Calculations on the Cu2Ga2Te3Se(110) surface in C2 (Cu-terminated, with Te beneath and, on the other side, Te-terminated, with Ga beneath) with r²SCAN+rVV10 yield an average surface formation energy of 0.55 J/m2 and an azimuthally averaged mean surface stress (tensile > 0) of 0.3 N/m.

With r²SCAN+U, we obtain for Ca3LaMn2Ir2O12 in P1 a DOS(EF) of 0.26 per eV per atom.

Calculations on elpasolite Rb2NaFeF6 with r²SCAN+U yield a main component Vzz of the EFG tensor at Rb of 0.00 ×10²¹ V/m², a main component Vzz of the EFG tensor at Na of 0.00 ×10²¹ V/m², a main component Vzz of the EFG tensor at Fe of 0.00 ×10²¹ V/m², a main component Vzz of the EFG tensor at F of 6.24 ×10²¹ V/m² and an EFG asymmetry parameter η at the F site of 0.00.

With r2SCAN, we obtain for CrNi4 in I4/m a main component Vzz of the EFG tensor at Cr of -0.56 ×10²¹ V/m², an EFG asymmetry parameter η at the Cr site of 0.00, a modulus of the chromium nuclear quadrupole coupling e²Qq/h of 2.04 MHz, a highest zero-field quadrupole resonance frequency of the Cr nuclei of 1.02 MHz, a main component Vzz of the EFG tensor at Ni of 1.82 ×10²¹ V/m² and an EFG asymmetry parameter η at the Ni site of 0.66.

Calculations on Sc2O2Se in P-3m1 with SevenNet-l3i5 (machine-learned potential) yield a c44 of 54.36 GPa, a Hill-averaged Poisson ratio of 0.300, a longitudinal sound velocity vl (polycrystalline) of 6.161 km/s, a transverse sound velocity vt of the polycrystalline aggregate of 3.296 km/s and a Debye temperature from elastic constants of 446.4 K.

Calculations on Cd4ZnS4Te in I-4m2 with HISS yield a calculated direct gap Eg,dir of 1.776 eV.

Calculations on Sc3CuSe in Cmcm with r2SCAN yield a mean atoms-in-molecules (AIM) basin volume for Sc of 14.2 Å³, a mean atoms-in-molecules (AIM) basin volume for Cu of 32.3 Å³ and a mean atoms-in-molecules (AIM) basin volume for Se of 29.3 Å³.

With r²SCAN+rVV10, we obtain for Rb2KCaBr5 in Immm a V/N of 38.8 Å³/atom.

Calculations on hole transport in KLi2As in Pmmn with HSE06 + spin-orbit coupling yield a maximum S²σ/τ at 300 K of 9.9 ×10¹⁰ W/(m K² s), a maximum S²σ/τ at 600 K of 20 ×10¹⁰ W/(m K² s) and a maximum S²σ/τ at 900 K of 29 ×10¹⁰ W/(m K² s).

Calculations on Hf4Zn2In5 in P2/m with r2SCAN yield a mean atoms-in-molecules (AIM) basin volume for Hf of 17.4 Å³, a mean atoms-in-molecules (AIM) basin volume for Zn of 17.5 Å³ and a mean atoms-in-molecules (AIM) basin volume for In of 23.9 Å³.

Calculations on Zr6AgO in P-1 with r2SCAN yield a free-carrier plasma energy without interband screening of 2.50 eV, a lowest principal unscreened plasma frequency of 2.09 eV, a position of the lowest plasmon resonance of 15.15 eV, a plasmonic quality factor −ε1/ε2 at 633 nm of 0.02, a fraction of incident sunlight absorbed by an opaque specimen of 42 % and a luminous transmittance T_lum for a 10 nm thin film of 22 %.

Calculations on B2 VFe with r2SCAN yield a Fermi-level DOS projected onto V 3d orbitals (per eV per V atom) of 0.91 and a Fermi-level DOS projected onto Fe 3d orbitals (per eV per Fe atom) of 0.54.